Computed values

compound	space group	case	functional	surface electron affinity [eV]
cubic TiFeRhAl (100) surface	F-43m	outermost layer TiAl, subsurface FeRh, from the bulk band edges	r²SCAN	3.7
hexagonal RbScTe2 (11-20) surface	P6_3/mmc	8.5 Å thick	HSE	2.6